crystal & experiment & method & remark & result \\
\hline
AlP/Al0.5Ga0.5As0.25P0.75 on GaP(110) & - & HSE06+SOC & - & conduction band discontinuity ΔEc (positive if higher in the second layer) 0.264 eV; valence band discontinuity ΔEv (positive if higher in the first layer) -0.531 eV; calculated band gap of the first layer 2.193 eV; calculated band gap of the second layer 1.926 eV \\
InAsP (P content 37.5%)/InAsP (P content 25%) on InAs(001) & - & HSE06+SOC & - & conduction band discontinuity ΔEc (positive if higher in the second layer) -0.055 eV; valence band discontinuity ΔEv (positive if higher in the first layer) -0.031 eV; calculated band gap of the first layer 0.558 eV; calculated band gap of the second layer 0.471 eV \\
InGaP (In content 81.25%)/In0.875Ga0.125As0.625P0.375 on InP(001) & - & HSE06+SOC & - & conduction band discontinuity ΔEc (positive if higher in the second layer) -0.350 eV; valence band discontinuity ΔEv (positive if higher in the first layer) -0.289 eV; calculated band gap of the first layer 1.37 eV; calculated band gap of the second layer 0.729 eV \\
HgMgS (Hg content 31.25%)/ZnSTe (Te content 43.75%) on GaAs(001) & - & HSE06+SOC & - & conduction band discontinuity ΔEc (positive if higher in the second layer) 0.845 eV; valence band discontinuity ΔEv (positive if higher in the first layer) -1.240 eV; calculated band gap of the first layer 2.594 eV; calculated band gap of the second layer 2.200 eV \\
GaAsSb (Sb content 75%)/Al0.4375Ga0.5625As0.5Sb0.5 on InP(001) & - & HSE06+SOC & - & conduction band discontinuity ΔEc (positive if higher in the second layer) 0.252 eV; valence band discontinuity ΔEv (positive if higher in the first layer) 0.457 eV; calculated band gap of the first layer 0.634 eV; calculated band gap of the second layer 1.34 eV \\
InAs/AlGaSb (Al content 37.5%) on InAs(110) & - & HSE06+SOC & - & conduction band discontinuity ΔEc (positive if higher in the second layer) 1.211 eV; valence band discontinuity ΔEv (positive if higher in the first layer) -0.499 eV; calculated band gap of the first layer 0.300 eV; calculated band gap of the second layer 1.012 eV \\
GaAsP (P content 50%)/GaAs on GaAs(110) & - & HSE06+SOC & - & conduction band discontinuity ΔEc (positive if higher in the second layer) -0.163 eV; valence band discontinuity ΔEv (positive if higher in the first layer) -0.172 eV; calculated band gap of the first layer 1.639 eV; calculated band gap of the second layer 1.304 eV \\
SiGe (Ge content 12.5%)/Si0.25Ge0.6875Sn0.0625 on Ge(110) & - & HSE06+SOC & - & conduction band discontinuity ΔEc (positive if higher in the second layer) 0.403 eV; valence band discontinuity ΔEv (positive if higher in the first layer) -0.393 eV; calculated band gap of the first layer 0.824 eV; calculated band gap of the second layer 0.834 eV \\
BaSn0.75Ti0.25O3/BiInO3 on BiInO3(001) & - & a dielectric-dependent hybrid+SOC & this method failed a lab check: barrier for electrons & conduction band discontinuity ΔEc (positive if higher in the second layer) 0.071 eV \\
InAlP (In content 12.5%)/GaP on Al0.4375Ga0.5625P(001) & - & HSE06+SOC & - & conduction band discontinuity ΔEc (positive if higher in the second layer) 0.506 eV; valence band discontinuity ΔEv (positive if higher in the first layer) -0.433 eV; calculated band gap of the first layer 2.114 eV; calculated band gap of the second layer 2.187 eV \\
InP/MgS0.625Se0.375 on InP(110) & - & HSE06+SOC & this method failed a lab check: barrier for electrons & conduction band discontinuity ΔEc (positive if higher in the second layer) 0.750 eV \\
Ge/Si on Si0.90625Ge0.09375(001) & the interface of Si with Ge: conduction band offset 0.222 eV (in size, 298 K, n-Ge on p-Si heterojunction, capacitance-voltage), valence band offset 0.2 eV (Ge's edge is the higher, (111) face, probably less accurate; Ge vacuum-deposited on cleaved Si(111) 2x1, UPS) & HSE06+SOC & - & conduction band discontinuity ΔEc (positive if higher in the second layer) -0.450 eV; valence band discontinuity ΔEv (positive if higher in the first layer) 1.01 eV; calculated band gap of the first layer 0.504 eV; calculated band gap of the second layer 1.07 eV \\
GaN/AlGaN (Al content 18.75%) on GaN(0001) & - & HSE06+SOC & - & conduction band discontinuity ΔEc (positive if higher in the second layer) 0.202 eV; calculated band gap of the first layer 3.22 eV; calculated band gap of the second layer 3.57 eV \\
GaSb/Al0.75Ga0.25As0.4375Sb0.5625 on GaSb(001) & - & HSE06+SOC & - & conduction band discontinuity ΔEc (positive if higher in the second layer) 0.164 eV; valence band discontinuity ΔEv (positive if higher in the first layer) 0.464 eV; calculated band gap of the first layer 0.589 eV; calculated band gap of the second layer 1.22 eV \\
SiGe (Ge content 6.25%)/SiGe (Ge content 34.375%) on Si(001) & - & HSE06+SOC & - & conduction band discontinuity ΔEc (positive if higher in the second layer) 0.096 eV; valence band discontinuity ΔEv (positive if higher in the first layer) -0.293 eV; calculated band gap of the first layer 1.073 eV; calculated band gap of the second layer 0.875 eV \\
Al0.625Ga0.375As0.4375Sb0.5625/InGaAs (In content 56.25%) on InP(001) & - & HSE06+SOC & - & conduction band discontinuity ΔEc (positive if higher in the second layer) -1.083 eV; valence band discontinuity ΔEv (positive if higher in the first layer) 0.197 eV; calculated band gap of the first layer 1.487 eV; calculated band gap of the second layer 0.601 eV \\
InP/InGaAs (In content 18.75%) on InP(001) & - & HSE06+SOC & - & conduction band discontinuity ΔEc (positive if higher in the second layer) -0.219 eV; valence band discontinuity ΔEv (positive if higher in the first layer) -0.539 eV; calculated band gap of the first layer 1.384 eV; calculated band gap of the second layer 0.626 eV \\
BiScO3/SrTiO3 on NdScO3(001) & - & a dielectric-dependent hybrid+SOC & this method failed a lab check: barrier for electrons & conduction band discontinuity ΔEc (positive if higher in the second layer) -0.634 eV \\
AlAs/ZnSSe (Se content 93.75%) on GaAs(110) & - & HSE06+SOC & this method failed a lab check: barrier for electrons & conduction band discontinuity ΔEc (positive if higher in the second layer) -0.181 eV \\
GaN/Al0.3125Ga0.6875N on GaN(10−10) & - & HSE06+SOC & - & conduction band discontinuity ΔEc (positive if higher in the second layer) 0.292 eV; calculated band gap of the first layer 3.222 eV; calculated band gap of the second layer 3.695 eV \\
AlGaAs (Al content 81.25%)/Ge on Ge(110) & - & HSE06+SOC & this method failed a lab check: barrier for electrons & conduction band discontinuity ΔEc (positive if higher in the second layer) -0.112 eV \\
β-Ga2O3/β-AlGaO3 on β-Ga2O3(010) & - & a dielectric-dependent hybrid+SOC & - & conduction band discontinuity ΔEc (positive if higher in the second layer) 1.06 eV; calculated band gap of the first layer 5.04 eV; calculated band gap of the second layer 6.12 eV \\
GaN/In0.3125Al0.1875Ga0.5N on GaN(10−10) & - & HSE06+SOC & - & conduction band discontinuity ΔEc (positive if higher in the second layer) -0.560 eV; calculated band gap of the first layer 3.22 eV; calculated band gap of the second layer 2.47 eV \\
Al0.1875Ga0.8125N/In0.125Ga0.875N on GaN(0001) & - & HSE06+SOC & - & conduction band discontinuity ΔEc (positive if higher in the second layer) -0.547 eV; calculated band gap of the first layer 3.572 eV; calculated band gap of the second layer 2.746 eV \\
In0.1875Al0.75Ga0.0625As/GaAs0.9375Sb0.0625 on GaAs(001) & - & HSE06+SOC & - & conduction band discontinuity ΔEc (positive if higher in the second layer) -0.232 eV; valence band discontinuity ΔEv (positive if higher in the first layer) -0.475 eV; calculated band gap of the first layer 1.84 eV; calculated band gap of the second layer 1.13 eV \\
SiGe (Ge content 56.25%)/Si on Si0.75Ge0.25(001) & - & HSE06+SOC & - & conduction band discontinuity ΔEc (positive if higher in the second layer) -0.354 eV; valence band discontinuity ΔEv (positive if higher in the first layer) 0.461 eV; calculated band gap of the first layer 0.854 eV; calculated band gap of the second layer 0.961 eV \\
AlSb/InAsSb (Sb content 12.5%) on AlSb(001) & - & HSE06+SOC & - & conduction band discontinuity ΔEc (positive if higher in the second layer) -1.46 eV; valence band discontinuity ΔEv (positive if higher in the first layer) 0.0149 eV; calculated band gap of the first layer 1.54 eV; calculated band gap of the second layer 0.102 eV \\